Calculated properties

CdZn3Se4 (P-4m2) by r2SCAN + SOC -> undoped thermopower at 900 K with ∇T along a -599 uV/K, thermopower S (undoped, c direction, 900 K) -662 uV/K
orthorhombic PdCs2Sb2 (Cmcm) by r2SCAN + SOC (remark: The undoped crystal's own electrons and holes change the coefficient by 10 μV/K or more up to 10¹⁹ per cm³ at 900 K, and the second set's often at heavier doping and lower temperature too. Those values, of which some even have their sign reversed, hang on the gap, and on giving electrons and holes the same relaxation time. HSE06 gives these bands a gap of 1.23 eV) -> intrinsic S at 600 K -437 uV/K, intrinsic S at 900 K -359 uV/K